{"compound": "TiGe2O6", "space_group": "P-31m", "system": "temperature: 300, grain: 20", "method": "Boltzmann equation in PET-MAD, on a structure that the potential relaxed and DFT didn't", "mean lattice thermal conductivity in grains of 20 nm at 300 K by the Boltzmann equation in a learned potential [W/(m K)]": 6.03}
{"compound": "Rh2AuAl8", "space_group": "C2/m", "method": "r2SCAN", "field gradient Vzz (Rh) [×10²¹ V/m²]": -1.41, "field gradient's asymmetry (Rh)": 0.87}
{"compound": "V3BrCl7", "space_group": "Cm", "method": "HSE06", "sizes of the largest moments within atomic spheres (V) [μB]": 2.43}
{"compound": "V5B2As", "space_group": "I4/mcm", "method": "r2SCAN", "resistivity times mean free path along worst axis [×10⁻¹⁶ Ω m²]": 23.4}
{"compound": "BiSbTe3", "space_group": "P2/m", "system": "antisite tellurium on the antimony sublattice (Te_Sb)", "method": "r2SCAN+rVV10 with HSE06 band edges", "remark": "further charges may be stable", "transition level above valence band (+1/-1) [eV]": 0.40, "transition level below conduction band (+1/-1) [eV]": 0.23}
{"compound": "Sc2Rh5AlB2", "space_group": "P4/mbm", "method": "r2SCAN", "net magnetic moment [μB per atom]": 0.0}
{"compound": "AuSn4As3", "space_group": "R3m", "method": "r2SCAN+rVV10", "mean Bader basin volume (Au) [Å³]": 31.1, "mean Bader basin volume (Sn) [Å³]": 28.2, "mean Bader basin volume (As) [Å³]": 32.5}
{"compound": "La2Mg3Ni2Al", "space_group": "Cm", "method": "r2SCAN", "reflectance (450 nm) [%]": 59, "reflectance (550 nm) [%]": 59, "reflectance (633 nm) [%]": 59, "reflectance (650 nm) [%]": 59}
{"compound": "Y5ScN6", "space_group": "C2/m", "system": "yttrium self-interstitial (Y_i)", "method": "r2SCAN with HSE06 band edges", "remark": "further charges may be stable", "transition level above valence band (+3/+2) [eV]": 1.06, "transition level below conduction band (+3/+2) [eV]": 0.01, "transition level above valence band (+2/+1) [eV]": 1.06, "transition level below conduction band (+2/+1) [eV]": 0.00, "transition level above valence band (+1/0) [eV]": 1.07, "transition level below conduction band (+1/0) [eV]": 0.00}
{"compound": "HfZr2Au", "space_group": "P4/mmm", "method": "r2SCAN", "colour CIELAB (L*)": 84, "colour CIELAB (a*)": -3, "colour CIELAB (b*)": 10, "colour CIELAB (C*)": 10}
{"compound": "CaPd2Ga", "space_group": "Pnma", "method": "r2SCAN", "calculated band gap [eV]": 0.0}
{"compound": "AuSn4Se2S", "space_group": "P2/m", "method": "r2SCAN+rVV10", "remark": "metallic, and in good metals electrons carry most of the heat", "bulk over shear modulus": 2.56, "longitudinal sound speed [km/s]": 3.58, "transverse sound speed [km/s]": 1.81, "mean sound speed [km/s]": 2.03, "Debye temperature [K]": 208, "minimum lattice thermal conductivity [W/(m K)]": 0.48}
{"compound": "Cs2PaBr5Cl", "space_group": "I4mm", "method": "r2SCAN+rVV10", "field gradient Vzz (Cs) [×10²¹ V/m²]": 0.92, "field gradient's asymmetry (Cs)": 0.09, "quadrupole coupling size (Cs) [MHz]": 0.076, "highest NQR line (Cs) [MHz]": 0.016, "field gradient Vzz (Cl) [×10²¹ V/m²]": 0.93, "field gradient's asymmetry (Cl)": 0.00}
{"compound": "Nb7O13", "space_group": "P-1", "method": "r2SCAN", "mean Bader basin volume (Nb) [Å³]": 10.6, "mean Bader basin volume (O) [Å³]": 12.5}
{"compound": "GaSiF5", "space_group": "Immm", "method": "r2SCAN", "remark": "elastically unstable", "elastic constant (C44) [GPa]": 2.1, "elastic constant (C55) [GPa]": -2.3, "elastic constant (C66) [GPa]": 12.6}
{"compound": "a-Se-Sb-As (21 at.% Sb and 10 at.% As, balance Se)", "method": "r2SCAN+rVV10", "remark": "a learned potential made the glass", "harmonic heat capacity (100 K) [J/(g K)]": 0.213, "harmonic heat capacity (150 K) [J/(g K)]": 0.246, "harmonic heat capacity (200 K) [J/(g K)]": 0.261, "harmonic heat capacity (250 K) [J/(g K)]": 0.269, "harmonic heat capacity (300 K) [J/(g K)]": 0.274, "harmonic heat capacity (400 K) [J/(g K)]": 0.278}
{"compound": "Ho2Zn(SO4)2(TeO3)2", "space_group": "P-1", "system": "at 300 K", "method": "r2SCAN", "frequency below which heat is carried in 100 nm grains (50%) [cm-1]": 47, "frequency below which heat is carried in 100 nm grains (90%) [cm-1]": 235}
{"compound": "Na3WO3F3", "space_group": "R3", "method": "LDA", "volume [Å³ per atom]": 13}
{"compound": "MgCdSn2P4", "space_group": "I-4", "method": "r2SCAN+rVV10 and r2SCAN", "largest longitudinal e [C/m²]": 0.14, "largest longitudinal d [pC/N]": 1.8, "largest shear d [pC/N]": 3.2, "size of hydrostatic d [pC/N]": 0.0, "largest longitudinal g [mV m/N]": 17.2, "largest thickness coupling k2 [%]": 0.2}
{"compound": "TlTbSe2", "space_group": "R-3m", "method": "r2SCAN+rVV10", "electron density of states mass [m_e]": 3.4, "effective density of conduction states at 300 K [per cm³]": 1.6e+20, "distance to the next conduction band [eV]": 0.12, "hole mass [m_e]": 0.28, "hole density of states mass [m_e]": 0.30, "effective density of valence states at 300 K [per cm³]": 4.2e+18}
{"compound": "Cs2WOF5", "space_group": "I4mm", "method": "r2SCAN+U shifted to the HSE06 gap", "refractive index at long wavelengths": 1.57, "electronic permittivity": 2.47, "refractive index at 589 nm": 1.59, "birefringence at long wavelengths": 0.111, "birefringence at 589 nm": 0.123, "Abbe number": 48}
{"compound": "Cs3CoCl5", "space_group": "I4/mcm", "method": "r2SCAN+U+rVV10", "remark": "without LO-TO splitting", "highest zone-center phonon frequency [cm⁻¹]": 318}
{"compound": "SnBiSe2", "space_group": "P21/m", "method": "HSE06", "calculated band gap [eV]": 0.0}
{"compound": "bilayer with PbFI on top of HfSe2", "method": "r2SCAN+rVV10", "binding energy [meV/Å²]": 11.39, "spacing [Å]": 3.613}